With r²SCAN, we obtain for ScZrRuCo (F-43m) a cell volume V (16 atoms) of 258.8 Å³.
With r²SCAN, we obtain for PdZnAs (P-62m) a cell volume V (9 atoms) of 149.3 Å³.
With HSE06+D3, we obtain for RbY(TeO3)2 (Pnma) a cell volume V (Z = 4) of 683.2 Å³.
With r²SCAN, we obtain for PbCdTe2 (I4/mcm) a cell volume V (16 atoms) of 488.8 Å³.
Calculations on titanium orthosilicate (TiSiO4) (P2) with GGA-PBEsol yield a cell volume V (Z = 3) of 283.3 Å³.
With r²SCAN, we obtain for LiMnP (P4/nmm) a cell volume V (Z = 2) of 98.16 Å³.
With r²SCAN, we obtain for GaAl3 (Pm-3m) a cell volume V of 64.32 Å³ and a number of formula units Z of 1.
Calculations on 1T-silicon ditelluride with HSE06+D3(BJ) yield a cell volume V (3 atoms) of 76.31 Å³.
With r²SCAN, we obtain for Ca2PdH4 (I4/mmm) a cell volume V (Z = 2) of 174.1 Å³.
With r²SCAN, we obtain for K3Ag(SCN)4 (P21/c) a cell volume V of 1402 Å³ and a number of formula units Z of 4.
Calculations on Ba2MgZn4Ga3 (P-4m2) with r²SCAN yield a cell volume V (Z = 1) of 226.6 Å³ and a volume per atom of 22.66 Å³.
Calculations on bridgmanite (magnesium metasilicate) (Pnma) with GGA-PBEsol yield a cell volume V (Z = 4) of 164.0 Å³.
With GGA-PBEsol, we obtain for Zr4Ta4HgAu3 (I4mm) a cell volume V (24 atoms) of 453.8 Å³.
With r²SCAN, we obtain for KBaIr (P4/nmm) a cell volume V (6 atoms) of 256.0 Å³.
With r²SCAN, we obtain for La2ZrS5 (Pnma) a cell volume V (32 atoms) of 710.4 Å³ and a volume per atom of 22.20 Å³.
With r²SCAN, we obtain for FrClF3 (I4/mmm) a cell volume V (Z = 4) of 428.4 Å³.